With rev-vdW-DF2, we obtain for WSnS4 in Pmn21 a volume of the conventional unit cell of 258.1 Å³ and a number of atoms in the cell of 12.
Calculations on monoclinic CGe5Si5Sn in Pm, no. 6 with GFN1-xTB (tight binding) yield a unit cell volume of 257.7 Å³ and a number of formula units Z of 1.
With PBEsol+D3(BJ), we obtain for beta-O2Sb a volume of the unit cell (24 atoms) of 301.2 Å³ and a volume per atom of 12.55 Å³.
With r2SCAN, we obtain for monoclinic Ag2AuCs3Sb2 in C2/m, no. 12 a volume of the conventional unit cell (16 atoms) of 601.9 Å³.
With r2SCAN, we obtain for orthorhombic AlBa4Si3 in Amm2, no. 38 a unit cell volume of 532.8 Å³, a number of formula units Z of 2 and a volume per atom of 33.30 Å³.
Calculations on TaW2Nb in Pm with HSE12s yield a cell volume of 66.62 Å³ and a number of atoms in the cell of 4.
Calculations on Mo2CoRu in I4/mmm with r2SCAN yield a unit cell volume (8 atoms) of 110.1 Å³.
With PBEsol, we obtain for tetragonal HfIr2Mg2TiZn2 in P-4m2, no. 115 a unit cell volume of 124.8 Å³ and a number of atoms in the cell of 8.